First-principles data

According to r2SCAN, Si3Ge (P-4m2, tetragonal) has a unit cell volume of 82.98 Å³ and a number of formula units Z of 1.

At the r2SCAN level, Heusler YCu2In (Fm-3m, cubic) shows a conventional cell volume (16 atoms) of 287.0 Å³.

According to r²SCAN+rVV10, GeWO4 (C2/m, monoclinic) has a volume of the conventional unit cell of 243.4 Å³ and a number of formula units Z of 4.

At the r²SCAN+rVV10 level, Ca3BiO (Pm-3m, cubic) shows a volume of the unit cell (Z = 1) of 112.2 Å³.

According to HSE06, TaMo3Ir2Co2 (Fmm2) has a volume of the conventional unit cell (Z = 4) of 445.1 Å³.

At the r2SCAN level, CsSc3Zr4N8 (P3m1) shows a unit cell volume (Z = 1) of 209.4 Å³.

According to PET-OMAD-S (machine-learned potential), Cs2ScCl5 (P4/mmm, tetragonal) has a unit cell volume (8 atoms) of 272.5 Å³.

At the rVV10 level, C (R-3m) shows a cell volume V (hexagonal axes) of 108.6 Å³ and a number of atoms in the cell of 12.

According to r²SCAN0, InRhF6 (R-3, rhombohedral) has a volume of the unit cell (hexagonal axes) of 314.2 Å³, a number of formula units Z of 3 and a volume per atom of 13.09 Å³.

At the PET-OMAD-S (machine-learned potential) level, NaCl-type CaTe shows a volume of the unit cell (8 atoms) of 249.0 Å³.

According to LAK, SbSO (I4/mmm) has a unit-cell volume of 217.8 Å³ and a number of atoms in the cell of 12.

At the PET-MAD-S 1.6 (machine-learned potential) level, t-Se shows a cell volume of 93.69 Å³ and a number of atoms in the cell of 3.

According to SevenNet-l3i5 (machine-learned potential), CdZn3O4 (Amm2) has a conventional cell volume of 225.9 Å³ and a number of formula units Z of 2.

According to SevenNet-0 (machine-learned potential), In2BiSbO4 (P2/m) has a unit-cell volume (8 atoms) of 136.1 Å³.

According to PET-MAD-S 1.6 (machine-learned potential), tetragonal SrTiO3 (I4/mcm) has a cell volume V (20 atoms) of 238.2 Å³.

At the r2SCAN level, Ra2PaAmO6 (Fm-3m) shows a cell volume V (Z = 4) of 727.6 Å³.

According to PET-OMat-S (machine-learned potential), Au2ZnSnS4 (I-42m, tetragonal) has a unit cell volume (Z = 2) of 372.5 Å³.

At the r2SCAN level, Sr2ScAlO5 (Ima2, orthorhombic) shows a unit cell volume (36 atoms) of 494.6 Å³.

According to PBE, Mg3HgS2Se2 (Pmm2, orthorhombic) has a unit cell volume (8 atoms) of 206.5 Å³.

According to r2SCAN, SrRu3Sb3 (P6_3/m, hexagonal) has a unit-cell volume of 329.4 Å³ and a number of atoms in the cell of 14.

According to r2SCAN, Nb2Cu2B (C2/c, monoclinic) has a unit-cell volume (Z = 32) of 2077 Å³.

At the PBEsol level, PdNiF2 (R-3m, rhombohedral) shows a volume of the unit cell (hexagonal axes, Z = 3) of 148.9 Å³.

At the HSE06 level, CoFe3O6 (P-1, triclinic) shows a unit-cell volume (20 atoms) of 218.0 Å³.

At the r²SCAN+rVV10 level, GeSbSe4 (C2/m, monoclinic) shows a volume of the conventional unit cell (24 atoms) of 679.9 Å³.